Computed values

Within r2SCAN+rVV10, BaAgAuGeSe<sub>4</sub> (C2) is found to have a ΔE<sub>hull</sub> of 9 meV per atom, a cohesive energy E<sub>c</sub> of 3.81 eV/atom, a mass per unit volume of 6.39 g/cm3 and a formation energy per atom including spin-orbit coupling of -0.797 eV/atom.